{"compound": "RbKO", "space_group": "R-3m", "method": "r²SCAN", "unit cell volume (hexagonal axes) [Å³]": 425.7, "number of atoms in the cell": 18}